* trigonal Ge2Bi2Se5 (space group #164), nanosheet, 1L nanosheet: LDA E_vac − E_CBM 5.1 eV
* monoclinic ordered AgAlTe0.5Se1.5 (space group #5), (20-1)-oriented surface, Se termination above Al, from the bulk band edges: r²SCAN+rVV10 E_vac − E_CBM 4.2 eV
* tetragonal KSb4F13 (space group #82), (110)-oriented surface, half a plane of K termination above F, from the bulk band edges: HSE06 E_vac − E_CBM 1.9 eV
* Ca2LuSbO6 (space group R-3), (11-20) surface, 5.7 Å film: PBEsol E_vac − E_CBM 3.7 eV
* monoclinic Ag2CdSnS4 (space group #7), (010)-oriented surface, AgCdS2 termination above SnS, from the bulk band edges: HSE06 E_vac − E_CBM 4.9 eV
* monoclinic SrCa5O6 (space group #12), (111)-oriented surface, SrCaO2 termination above Ca2O2, from the bulk band edges: r2SCAN E_vac − E_CBM -0.1 eV
* tetragonal ordered Mg0.5Cd0.5GeAs2 (space group #82), (001)-oriented surface, half a plane of As termination above CdGe, from the bulk band edges: HSE06 E_vac − E_CBM 4.3 eV
* monoclinic ordered In0.75Al0.25N (space group #8), (010)-oriented surface, In3AlN4 termination above In3AlN4, from the bulk band edges: r2SCAN E_vac − E_CBM 4.7 eV
* monoclinic La(SO4)Cl (space group #14), (100)-oriented surface, O termination above SO, from the bulk band edges: r2SCAN E_vac − E_CBM 3.9 eV
* SnZnS2, nanosheet: PBEsol (remark: doubtful) E_vac − E_CBM 3.3 eV
* monoclinic Ba3SrRu2O9 (space group #15), (010)-oriented surface, half a plane of Ba2Sr2 termination above O, from the bulk band edges: r2SCAN E_vac − E_CBM 1.5 eV
* chalcopyrite AgAlSe2 (space group I-42d), (110) surface, ending in Se over AgAl, from the bulk band edges: r2SCAN E_vac − E_CBM 4.2 eV
* orthorhombic Ge3C2 (space group #44), (110)-oriented surface, 11.4 Å thick: LDA E_vac − E_CBM 4.4 eV
* CsVS3, (100) surface slab, slab thickness of about 10 Å, surface indexed in the ordered cell: LDA (remark: doubtful) E_vac − E_CBM 4.4 eV
* monoclinic RbCrV2O7 (space group #13), (210)-oriented surface, 2 O termination above O, from the bulk band edges: r²SCAN+U E_vac − E_CBM 4.9 eV
* orthorhombic ordered Ba0.5Sr0.5CuO2 (space group #38), (100)-oriented surface, SrCuO2 termination above BaCuO2, from the bulk band edges: r2SCAN E_vac − E_CBM 3.1 eV
* monoclinic Sn(SeO3)2 (space group #14), (10-2)-oriented surface, O termination above O and O, from the bulk band edges: HSE06 E_vac − E_CBM 4.7 eV
* MgLa2NbO6 (space group R-3), (11-20) surface, 5.7 Å film: PBEsol E_vac − E_CBM 3.0 eV
* monoclinic Ge2MoO6 (space group #15), (110)-oriented surface, Ge termination above 3 O, from the bulk band edges: r²SCAN+U E_vac − E_CBM 5.2 eV
* RbIO2F2 (space group Pca21), (100) surface, 12.7 Å film: PBEsol E_vac − E_CBM 2.3 eV
* cubic Ba2LuSbO6 (space group #225), (100)-oriented surface, O termination above 2 Ba, from the bulk band edges: HSE06 E_vac − E_CBM -0.4 eV
* La2CrO6 (space group C2/c), (001) surface, 4.0 Å film: PBEsol E_vac − E_CBM 2.9 eV
* SnS (space group Cmcm), (001) surface, ending in half a plane of SnS over SnS, from the bulk band edges: r²SCAN+rVV10 E_vac − E_CBM 4.4 eV [experiment: SnS (Pnma): surface electron affinity = 3.65 eV (single crystal, 300 K, XPS and IPES)]
* monoclinic CuSe2Cl (space group #14), nanosheet, N = 3 layers: r²SCAN+D3(BJ)-ATM E_vac − E_CBM 4.9 eV
* monoclinic GdMoO4Cl (space group #12), (001)-oriented surface, O termination above Mo, from the bulk band edges: r2SCAN E_vac − E_CBM 5.2 eV
* CsCdAs, (100) surface slab, slab thickness of about 9 Å, surface indexed in the ordered cell: PBEsol E_vac − E_CBM 2.5 eV
* tetragonal FrNa2AsS4 (space group #121), (100)-oriented surface, 14.4 Å thick: SCAN+rVV10 E_vac − E_CBM 3.5 eV
* orthorhombic AlSiP3 (space group #62), (010)-oriented surface, half a plane of P termination above Al, from the bulk band edges: r2SCAN E_vac − E_CBM 4.6 eV
* RhAsO4 (space group I41md), (101) surface, ending in half a plane of As over O, from the bulk band edges: r2SCAN E_vac − E_CBM 6.2 eV
* ScAsTe, (010) surface slab, around 8 Å in thickness, indices relative to the ordered structure's axes, outermost As exchanged for P: HSE06 E_vac − E_CBM 4.2 eV
* clinopyroxene ZnSiO3 (space group #15), (110)-oriented surface, O termination above Zn, from the bulk band edges: HSE06 E_vac − E_CBM 3.7 eV